Cu3TaTe4 in P-43m, cubic by r²SCAN -> mean static permittivity 9.2, mean polar phonon 18 meV, mean phonon 16 meV
MgBe2Se3 in Cc, monoclinic by r²SCAN -> mean static permittivity 7.7, mean polar phonon 55 meV, mean phonon 34 meV